r²SCAN + spin-orbit coupling gives electrons in Ba6Te5Se (space group C2/m) a highest power factor over relaxation time (300 K) of 10 ×10¹⁰ W/(m K² s), a highest power factor over relaxation time (600 K) of 26 ×10¹⁰ W/(m K² s) and a highest power factor over relaxation time (900 K) of 44 ×10¹⁰ W/(m K² s). r2SCAN gives BaSrNi4Ge2 (space group P-6m2) an elastic constant (C11) of 181 GPa, an elastic constant (C12) of 72.6 GPa, an elastic constant (C13) of 27.1 GPa, an elastic constant (C33) of 117 GPa and an elastic constant (C44) of 13.2 GPa. r2SCAN gives a neutral missing In atom in Li2IrIn (space group F-43m) (In-rich) a formation energy of 2.36 eV. PBEsol gives Pd substituting for V in Mg2VO4 (space group Fd-3m) (1 in 4) a spin polarisation near the Fermi level of 27.97 %.